At the r²SCAN+rVV10 level, amorphous In0.87Zn0.13O1.435 (remark: a learned potential made the glass) shows a minimum thermal conductivity κ_min at 300 K from the Cahill model of 0.89 W/(m·K), a Cahill–Pohl κ_min in the high-temperature limit of 0.99 W/(m·K), a vL of 5.02 km/s and a transverse speed of sound of 2.47 km/s. At the r²SCAN+rVV10 level, amorphous Se57As26In17 (remark: a learned potential made the glass; its conductivities tend to be high) shows a minimum thermal conductivity κ_min at 300 K from the Cahill model of 0.30 W/(m·K), a Cahill–Pohl κ_min in the high-temperature limit of 0.31 W/(m·K), a vL of 2.49 km/s and a transverse speed of sound of 1.33 km/s. At the r²SCAN+rVV10 level, amorphous SiO2-Al2O3 (molar ratio 77.3:22.7) (remark: a learned potential made the glass) shows a minimum thermal conductivity κ_min at 300 K from the Cahill model of 1.1 W/(m·K), a Cahill–Pohl κ_min in the high-temperature limit of 1.3 W/(m·K), a vL of 6.30 km/s and a transverse speed of sound of 3.71 km/s. At the r²SCAN+rVV10 level, amorphous Te81In19 (remark: a learned potential made the glass; its conductivities tend to be high) shows a minimum thermal conductivity κ_min at 300 K from the Cahill model of 0.24 W/(m·K), a Cahill–Pohl κ_min in the high-temperature limit of 0.24 W/(m·K), a vL of 2.26 km/s and a transverse speed of sound of 1.21 km/s. At the r²SCAN+rVV10 level, amorphous Al78Zr22 oxide (remark: a learned potential made the glass) shows a minimum thermal conductivity κ_min at 300 K from the Cahill model of 1.3 W/(m·K), a Cahill–Pohl κ_min in the high-temperature limit of 1.7 W/(m·K), a vL of 7.11 km/s and a transverse speed of sound of 3.90 km/s. According to r²SCAN+rVV10, amorphous SiO2-Li2O-B2O3 (molar ratio 67.5:21.9:10.6) (remark: a learned potential made the glass) has a minimum thermal conductivity κ_min at 300 K from the Cahill model of 1.1 W/(m·K), a Cahill–Pohl κ_min in the high-temperature limit of 1.2 W/(m·K), a vL of 5.29 km/s and a transverse speed of sound of 3.25 km/s. According to r²SCAN+rVV10, amorphous Ge44Si23Se33 (remark: a learned potential made the glass; its conductivities tend to be high) has a minimum thermal conductivity κ_min at 300 K from the Cahill model of 0.51 W/(m·K), a Cahill–Pohl κ_min in the high-temperature limit of 0.53 W/(m·K), a vL of 3.78 km/s and a transverse speed of sound of 2.18 km/s. At the r²SCAN+rVV10 level, amorphous Zr61Hf39 oxynitride with 50% N (remark: a learned potential made the glass) shows a minimum thermal conductivity κ_min at 300 K from the Cahill model of 0.98 W/(m·K), a Cahill–Pohl κ_min in the high-temperature limit of 1.1 W/(m·K), a vL of 5.44 km/s and a transverse speed of sound of 2.82 km/s. At the r²SCAN+rVV10 level, amorphous Ge7Se62Te31 (remark: a learned potential made the glass; its conductivities tend to be high) shows a minimum thermal conductivity κ_min at 300 K from the Cahill model of 0.24 W/(m·K), a Cahill–Pohl κ_min in the high-temperature limit of 0.24 W/(m·K), a vL of 2.13 km/s and a transverse speed of sound of 1.15 km/s. At the r²SCAN+rVV10 level, amorphous Al54Hf41Ta5 oxide (remark: a learned potential made the glass) shows a minimum thermal conductivity κ_min at 300 K from the Cahill model of 1.1 W/(m·K), a Cahill–Pohl κ_min in the high-temperature limit of 1.2 W/(m·K), a vL of 5.57 km/s and a transverse speed of sound of 2.92 km/s. According to r²SCAN+rVV10, amorphous Al2O3-SiO2-TiO2 (26.4 mol% SiO2 and 8.3 mol% TiO2, balance Al2O3) (remark: a learned potential made the glass) has a minimum thermal conductivity κ_min at 300 K from the Cahill model of 1.4 W/(m·K), a Cahill–Pohl κ_min in the high-temperature limit of 1.8 W/(m·K), a vL of 7.43 km/s and a transverse speed of sound of 4.18 km/s. According to r²SCAN+rVV10, amorphous Ta95Hf5 oxide (remark: a learned potential made the glass) has a minimum thermal conductivity κ_min at 300 K from the Cahill model of 0.80 W/(m·K), a Cahill–Pohl κ_min in the high-temperature limit of 0.86 W/(m·K), a vL of 4.20 km/s and a transverse speed of sound of 2.35 km/s. At the r²SCAN+rVV10 level, amorphous SiO2-Al2O3-P2O5 (molar ratio 65.8:21.5:12.8) (remark: a learned potential made the glass) shows a minimum thermal conductivity κ_min at 300 K from the Cahill model of 1.0 W/(m·K), a Cahill–Pohl κ_min in the high-temperature limit of 1.2 W/(m·K), a vL of 5.77 km/s and a transverse speed of sound of 3.39 km/s. According to r²SCAN+rVV10, amorphous Se55Ge28Ga17 (remark: a learned potential made the glass; its conductivities tend to be high) has a minimum thermal conductivity κ_min at 300 K from the Cahill model of 0.38 W/(m·K), a Cahill–Pohl κ_min in the high-temperature limit of 0.39 W/(m·K), a vL of 2.92 km/s and a transverse speed of sound of 1.62 km/s. According to r²SCAN+rVV10, amorphous Ge31S36Se33 (remark: a learned potential made the glass; its conductivities tend to be high) has a minimum thermal conductivity κ_min at 300 K from the Cahill model of 0.28 W/(m·K), a Cahill–Pohl κ_min in the high-temperature limit of 0.29 W/(m·K), a vL of 2.39 km/s and a transverse speed of sound of 1.30 km/s. According to r²SCAN+rVV10, amorphous HfO0.8N0.8 (remark: a learned potential made the glass) has a minimum thermal conductivity κ_min at 300 K from the Cahill model of 0.89 W/(m·K), a Cahill–Pohl κ_min in the high-temperature limit of 0.99 W/(m·K), a vL of 4.78 km/s and a transverse speed of sound of 2.48 km/s.